Task: estimate the HSE result for the (001) surface plane of Ba2SrIn2O6 in I4/mmm (terminated by O over Ba, from the bulk band edges).
Answer: surface electron affinity 2.5 eV

Task: estimate the r2SCAN+U result for BaFeOsO6 in P312.
Answer: distance to the next valence band of its spin 0.69 eV

Q: What does r²SCAN give for SnGe4SeTe4 in I4/mmm (remark: doubtful: the gap is so narrow that the bands may be crossed or inverted)?
A: The theoretical band gap is 0.1 eV.

Q: What does r²SCAN give for Ti2CuAg3 in P-6m2?
A: The density of states within about 0.4 eV of the Fermi level is 0.727 states/eV per atom, the highest zone-centre vibration of the computed cell is 221.7 cm⁻¹ and the energy of mixing from TiCu2 and TiAg2 in the P6/mmm structure is 37.56 meV/atom.

Task: estimate the r²SCAN result for the (312) surface plane of TaW7 in P4/mmm.
Answer: work function 4.2 eV

Task: estimate the r2SCAN+U result for CeAgMnF6 in P-31c.
Answer: nearest neighbours (Mn–F) 2.12 Å, nearest neighbours (Ce–F) 2.32 Å and nearest neighbours (Ag–F) 2.47 Å

Task: estimate the r2SCAN+rVV10 result for Pm-3m FeCo(110) on R-3m KErS2(10-14) (remark: this method failed a lab check: work of separation).
Answer: work of separation 1.40 J/m²

Q: What does r²SCAN give for Nb2Co7 in Fmmm?
A: The log moment slope with log volume is 1.32 and the hydrostatic bulk modulus is 198 GPa.

Q: What does r²SCAN give for a vacancy of Si next to interstitial H in HfSiO4 in I41/amd?
A: The metastable transition level above valence band (-1/-2) is 1.43 eV and the metastable transition level above valence band (-2/-3) is 1.82 eV.

Task: estimate the r²SCAN result for Sc2Au2Zn3 in C2/m.
Answer: elastic constant (C46) -0.2 GPa

Task: estimate the r2SCAN+SOC result for CsNI in C2/m.
Answer: valence spin splitting 0.00 meV, valence spin splitting coefficient α 0.00 eV Å, conduction spin splitting 0.00 meV and conduction spin splitting coefficient α 0.00 eV Å

Q: What does HISS give for SrPtBi2 in Cmmm (remark: without LO-TO splitting)?
A: The highest zone-center phonon is 158 cm⁻¹.

Q: What does r²SCAN give for Ba4Zr3Te10 in I4/mmm?
A: The formation energy is -1.4 eV per atom.

Q: What does r2SCAN+U give for Sr10FeRu4O20 in I4/m?
A: The electrons per atom (filled shells, Fe 3d) is 5.7, the band centre from the Fermi level (filled shells, Fe 3d) is -6.63 eV, the electrons per atom (filled shells, Ru 4d) is 5.8, the band centre from the Fermi level (filled shells, Ru 4d) is -4.30 eV, the electrons per atom (filled shells, O 2p) is 5.1 and the band centre from the Fermi level (filled shells, O 2p) is -3.67 eV.

Task: estimate the r²SCAN result for ScZr4 in I4/m.
Answer: states at the Fermi level per eV per atom of its element (Sc 3d) 0.90 and states at the Fermi level per eV per atom of its element (Zr 4d) 1.32

Task: estimate the r2SCAN+rVV10 result for the P63/mmc lanthanum(0001)/Fm-3m cadmium fluoride (111) interface.
Answer: shortest distance across 2.36 Å and interface dipole -1.50 eV

Q: What does r²SCAN give for orthorhombic FeSi2?
A: The elastic Debye temperature is 769.0 K.
As measured, it has a Debye temperature of 618 K (β, powder, 300 to 850 K, from temperature dependence of Mössbauer absorption area, Mössbauer f-factor).

Task: estimate the r²SCAN result for Mo4Fe2C in Fd-3m.
Answer: volume 13 Å³ per atom

Task: estimate the r²SCAN result for Sc10Ge3As3 in P-62m.
Answer: states at the Fermi level per eV per atom of its element (Sc 3d) 0.91, states at the Fermi level per eV per atom of its element (Ge 4s) 0.004, states at the Fermi level per eV per atom of its element (Ge 4p) 0.059, states at the Fermi level per eV per atom of its element (As 4s) 0.004 and states at the Fermi level per eV per atom of its element (As 4p) 0.042

Q: What does r²SCAN give for K2Pt2Ge in Immm?
A: The phonon-limited resistivity at 300 K along the best direction is 13.15 μΩ cm, the ratio of the highest to the lowest resistivity by direction is 35.73, the phonon-limited resistivity at 77 K by Ziman's formula in r2SCAN is 5.42 μΩ cm, the rise of the phonon-limited resistivity with temperature at 300 K in r2SCAN is 0.343 % per K, the Drude lifetime of the electrons at 300 K in r2SCAN is 7.5 fs and the plasma energy in r2SCAN is 5.07 eV.

Task: estimate the r²SCAN result for Ba2InGa in Amm2.
Answer: colour CIELAB (L*) 73, colour CIELAB (a*) -3, colour CIELAB (b*) 3 and colour CIELAB (C*) 4

Q: What does GGA-PBEsol give for HfMnCoPt in Pmmm (biaxial ε∥ = -0.5%, (001) plane)?
A: The volume is 14 Å³ per atom.

Task: estimate the r²SCAN result for Sr2PbSnO6 in P21/c.
Answer: electrons per atom (filled shells, Sn 5p) 0.9, band centre from the valence band top (filled shells, Sn 5p) -3.15 eV, electrons per atom (filled shells, O 2p) 5.1 and band centre from the valence band top (filled shells, O 2p) -1.42 eV

Task: estimate the r²SCAN result for Sr4PbO5 in I4/mmm.
Answer: density 6.103 g/cm³, mean distance to the nearest neighbour 2.567 Å, lattice constant a 3.663 Å, lattice constant c 25.86 Å and mean distance from the O site to its 6 nearest neighbours 2.589 Å

Task: estimate the r²SCAN result for NaPdPS4 in I4/mcm (at 300 K).
Answer: cubic forces at classical thermal displacements percent of harmonic 17, four phonon percent of heat carrying phonons scattering 24 and tunnelling percent of conductivity 12

Q: What does r²SCAN give for Ca4YMg5 in P4/mmm?
A: The field gradient Vzz (Y) is 2.91 ×10²¹ V/m² and the field gradient's asymmetry (Y) is 0.00.

Task: estimate the HSE result for LiGdCl4 in I41/a.
Answer: theoretical band gap 5.8 eV

Task: estimate the r²SCAN result for SrPt3Si in C2/m.
Answer: states at the Fermi level 0.38 per eV per atom

Q: What does HSE give for C4H6ClCuN10 in P2/c?
A: The theoretical least direct gap is 1.40 eV and the theoretical band gap with spin-orbit coupling is 1.40 eV.

Task: estimate the r²SCAN result for YNbO4 in I41/amd.
Answer: electron effective mass 1.03 electron masses

Q: What does r²SCAN give for HfAu8 in I4/mmm?
A: The states at the Fermi level is 0.40 per eV per atom.

Task: estimate the r²SCAN result for Ni substituting for Pt (site 2 of 5) in VPt12Zn3 in P4/mmm (8.33% Ni).
Answer: density of states within about 0.4 eV of the Fermi level 0.796 states/eV per atom